Computed values

Q: What does r2SCAN meta-GGA give for hexagonal Si3Zn (P-6m2, no. 187)?
A: The unit cell volume is 57.45 Å³ and the number of formula units Z is 1.

Task: estimate the MACE-MPA-0 (machine-learned potential) result for CoIn2 (I4/mcm).
Answer: volume of the conventional unit cell (12 atoms) 227.3 Å³

Task: estimate the r2SCAN meta-GGA result for Heusler Ru2SiTi.
Answer: unit cell volume 211.7 Å³, number of formula units Z 4 and volume per atom 13.23 Å³

Task: estimate the SevenNet-0+D3(BJ) (machine-learned potential) result for monoclinic GaSe (C2/m, no. 12).
Answer: unit cell volume 196.6 Å³ and number of atoms in the cell 8

Task: estimate the HSE06 hybrid DFT result for orthorhombic Ba2BiFeS5 (Pnma, no. 62).
Answer: unit-cell volume 983.2 Å³ and number of formula units Z 4

Task: estimate the r2SCAN meta-GGA result for tetragonal Au3La4Ru (P4/mmm, no. 123).
Answer: conventional cell volume (8 atoms) 205.6 Å³ and volume per atom 25.70 Å³

Q: What does MACE-MPA-0 (machine-learned potential) give for tetragonal ordered PtSi0.25Ge0.75 (I4mm, no. 107)?
A: The unit cell volume (16 atoms) is 252.2 Å³.

Task: estimate the vdW-DF3-opt2 result for triclinic HgI3Pd (P-1, no. 2).
Answer: volume of the unit cell (Z = 2) 337.9 Å³

Task: estimate the MS-PBEl result for orthorhombic BaN3Tc (Cmcm, no. 63).
Answer: conventional cell volume (Z = 4) 329.6 Å³ and volume per atom 16.48 Å³

Task: estimate the RPBE result for skutterudite As3Rh.
Answer: unit cell volume 640.3 Å³, number of formula units Z 8 and volume per atom 20.01 Å³

Q: What does r2SCAN meta-GGA give for monoclinic Na2O13Si6 (C2/c, no. 15)?
A: The unit cell volume (84 atoms) is 1200 Å³.

Task: estimate the MACE-MPA-0 (machine-learned potential) result for LaLuO3 (P3m1).
Answer: conventional cell volume (15 atoms) 218.4 Å³ and volume per atom 14.56 Å³

Q: What does PET-OMat-S (machine-learned potential) give for tetragonal Ca2InPd (P4/mmm, no. 123) (remark: doubtful: it relaxed to a cell whose proportions differ from the given one's by over 8%)?
A: The unit cell volume is 101.2 Å³ and the number of formula units Z is 1.

Task: estimate the PET-MAD-S 1.6 (machine-learned potential) result for trigonal HgSe (P3_221, no. 154).
Answer: volume of the unit cell (Z = 3) 167.9 Å³

Task: estimate the DFT (PBEsol) result for tetragonal AlIn4Sr5 (P4/mmm, no. 123).
Answer: unit cell volume 314.5 Å³ and number of formula units Z 1

Q: What does DFT (PBE) give for zinc-blende GaN (F-43m)?
A: The unit cell volume is 97.35 Å³ and the number of atoms in the cell is 8.